Computed values

VWPt2 [Cmmm]
functional: r2SCAN
tungsten electric field gradient (V_zz): -7.58 ×10²¹ V/m²

TaNi2B2 [Cmc2_1]
functional: r2SCAN
tantalum electric field gradient (V_zz): -6.11 ×10²¹ V/m²
tantalum electric field gradient (EFG) asymmetry parameter: 0.71
Ta NQCC (absolute value): 468 MHz
highest zero-field quadrupole resonance frequency of the Ta nuclei: 95.0 MHz

Ni3Zn2Al [P4/mmm]
functional: r2SCAN
zinc electric field gradient (V_zz): -0.92 ×10²¹ V/m²
zinc electric field gradient (EFG) asymmetry parameter: 0.00
Zn NQCC (absolute value): 2.71 MHz
highest zero-field quadrupole resonance frequency of the Zn nuclei: 0.813 MHz
aluminum electric field gradient (V_zz): -0.11 ×10²¹ V/m²
aluminum electric field gradient (EFG) asymmetry parameter: 0.00

K3SnBr6 [R-3]
functional: r2SCAN+rVV10
potassium electric field gradient (V_zz): 1.68 ×10²¹ V/m²
potassium electric field gradient (EFG) asymmetry parameter: 0.87
K NQCC (absolute value): 2.45 MHz
highest zero-field quadrupole resonance frequency of the K nuclei: 1.37 MHz

La2Cu3Ga2 [C2/m]
functional: r2SCAN
lanthanum electric field gradient (V_zz): -3.72 ×10²¹ V/m²
lanthanum electric field gradient (EFG) asymmetry parameter: 0.83
La NQCC (absolute value): 18.5 MHz
highest zero-field quadrupole resonance frequency of the La nuclei: 3.68 MHz
gallium electric field gradient (V_zz): 3.59 ×10²¹ V/m²
gallium electric field gradient (EFG) asymmetry parameter: 0.21

CsTlFe2Cl6 [C2/c]
functional: r2SCAN+U+rVV10
cesium electric field gradient (V_zz): 6.39 ×10²¹ V/m²
cesium electric field gradient (EFG) asymmetry parameter: 0.10
Cs NQCC (absolute value): 0.530 MHz
highest zero-field quadrupole resonance frequency of the Cs nuclei: 0.113 MHz
thallium electric field gradient (V_zz): -7.00 ×10²¹ V/m²
thallium electric field gradient (EFG) asymmetry parameter: 0.22

La4Ni2Ga5 [P2/m]
functional: r2SCAN
nickel electric field gradient (V_zz): -5.56 ×10²¹ V/m²
nickel electric field gradient (EFG) asymmetry parameter: 0.77
Ni NQCC (absolute value): 21.8 MHz
highest zero-field quadrupole resonance frequency of the Ni nuclei: 11.9 MHz

CrNiP [P-62m]
functional: r2SCAN
chromium electric field gradient (V_zz): 1.01 ×10²¹ V/m²
chromium electric field gradient (EFG) asymmetry parameter: 0.46
Cr NQCC (absolute value): 3.67 MHz
highest zero-field quadrupole resonance frequency of the Cr nuclei: 1.90 MHz
nickel electric field gradient (V_zz): 1.21 ×10²¹ V/m²
nickel electric field gradient (EFG) asymmetry parameter: 0.21

Ba4Sr4Ca5 [I4/m]
functional: r2SCAN
barium electric field gradient (V_zz): -2.36 ×10²¹ V/m²
barium electric field gradient (EFG) asymmetry parameter: 0.19
Ba NQCC (absolute value): 13.4 MHz
highest zero-field quadrupole resonance frequency of the Ba nuclei: 6.76 MHz
strontium electric field gradient (V_zz): 1.62 ×10²¹ V/m²
strontium electric field gradient (EFG) asymmetry parameter: 0.09

EuYAuTe3 [Cmcm]
functional: r2SCAN+rVV10
europium electric field gradient (V_zz): -4.51 ×10²¹ V/m²
europium electric field gradient (EFG) asymmetry parameter: 0.14
Eu NQCC (absolute value): 98.5 MHz
highest zero-field quadrupole resonance frequency of the Eu nuclei: 29.4 MHz
yttrium electric field gradient (V_zz): 2.28 ×10²¹ V/m²
yttrium electric field gradient (EFG) asymmetry parameter: 0.99

CaFe4O6 [Cmcm]
functional: r2SCAN+U
calcium electric field gradient (V_zz): 3.08 ×10²¹ V/m²
calcium electric field gradient (EFG) asymmetry parameter: 0.12
Ca NQCC (absolute value): 3.04 MHz
highest zero-field quadrupole resonance frequency of the Ca nuclei: 0.651 MHz

SrRh3Ga2 [P6/mmm]
functional: r2SCAN
gallium electric field gradient (V_zz): -8.83 ×10²¹ V/m²
gallium electric field gradient (EFG) asymmetry parameter: 0.00
Ga NQCC (absolute value): 36.5 MHz
highest zero-field quadrupole resonance frequency of the Ga nuclei: 18.3 MHz

ScMnNiP2 [I-4m2]
functional: r2SCAN
phosphorus electric field gradient (V_zz): 5.04 ×10²¹ V/m²
phosphorus electric field gradient (EFG) asymmetry parameter: 0.60

Ag2AsSe5 [P1]
functional: r2SCAN+rVV10
arsenic electric field gradient (V_zz): -15.2 ×10²¹ V/m²
arsenic electric field gradient (EFG) asymmetry parameter: 0.32
As NQCC (absolute value): 114 MHz
highest zero-field quadrupole resonance frequency of the As nuclei: 58.1 MHz

Tl2AgUS4 [P2/m]
functional: r2SCAN+rVV10
silver electric field gradient (V_zz): -1.67 ×10²¹ V/m²
silver electric field gradient (EFG) asymmetry parameter: 0.66

Na2LiMnH6 [Fm-3m]
functional: r2SCAN
hydrogen electric field gradient (V_zz): 1.02 ×10²¹ V/m²
hydrogen electric field gradient (EFG) asymmetry parameter: 0.00
H NQCC (absolute value): 0.070 MHz
highest zero-field quadrupole resonance frequency of the H nuclei: 0.053 MHz